Simulation summary

| crystal | symmetry | theory | result | experimental value |
|---|---|---|---|---|
| CuZrF6·4H2O | #14 | r²SCAN+rVV10 | centroid of the Cu-projected phonon DOS 198 1/cm; centroid of the Zr-projected phonon DOS 232 1/cm; centroid of the O-projected phonon DOS 434 1/cm; centroid of the H-projected phonon DOS 1699 1/cm; centroid of the F-projected phonon DOS 260 1/cm | - |
| AuPtGe3 | #12 | DFT-r2SCAN | DOS at the Fermi level 0.35 per eV per atom | - |
| Ta5Ge3B (0001) | #193 | DFT-r2SCAN | work function Φ 3.72 eV | - |
| Ga8Au3Y3 | #12 | DFT-r2SCAN | bare conduction-electron plasma energy E_p 3.64 eV; lowest bare plasma energy over all polarisations 2.81 eV; energy of the lowest plasmon mode 13.90 eV; Q_LSP (−ε′/ε″) at 633 nm 0.11; total solar absorptance of an opaque surface 37 %; daylight transmission at 10 nm thickness 18 % | - |
| Pt3Ir3Zr10 | #189 | DFT-r2SCAN | L* 79; colour parameter a* -1; color parameter b* 6; C* value in CIELAB color space 6 | - |
| CoCuSe4 | #14 | DFT-r2SCAN | Cu 3d electron count per atom (filled states) 9.6; band center ε_3d − E_F of occupied Cu states -2.66 eV; Co 3d electron count per atom (filled states) 7.8; band center ε_3d − E_F of occupied Co states -2.05 eV; Se 4p electron count per atom (filled states) 4.3; band center ε_4p − E_F of occupied Se states -4.25 eV | - |
| PtPd2Fe | #123 | SevenNet-l3i5 (machine-learned potential) | mean atomic volume 14.8 Å3/atom | - |
| CdAs2 | I4122 | DFT-r2SCAN | unit-cell parameter a 8.052 Å; lattice parameter c 4.711 Å; density ρ 5.703 g/cc; ⟨d_NN⟩ 2.537 Å | a = 7.95, c = 4.68 Å (tetragonal), density 5.86 g/cm³ (293 K) |